Calculations on valence-band holes in NaTa3N5 (Cmcm) with r²SCAN+SOC (remark: The undoped crystal's own electrons and holes change the coefficient by 10 μV/K or more up to 10²¹ per cm³ at 300 K, up to 10²¹ at 600 K and up to 10²¹ at 900 K, and the second set's often at heavier doping and lower temperature too. Those values hang on the overlap, and on giving electrons and holes the same relaxation time. r2SCAN can close a real gap. HSE06 gives these bands no gap) yield a peak thermoelectric power factor per relaxation time at 300 K of 0.41 ×10¹⁰ W/(m K² s), a peak thermoelectric power factor per relaxation time at 600 K of 0.96 ×10¹⁰ W/(m K² s) and a peak thermoelectric power factor per relaxation time at 900 K of 0.85 ×10¹⁰ W/(m K² s).
With r²SCAN+SOC, we obtain for valence-band holes in Tl2TeCl6 (Fm-3m) a peak thermoelectric power factor per relaxation time at 300 K of 20 ×10¹⁰ W/(m K² s), a peak thermoelectric power factor per relaxation time at 600 K of 29 ×10¹⁰ W/(m K² s) and a peak thermoelectric power factor per relaxation time at 900 K of 32 ×10¹⁰ W/(m K² s).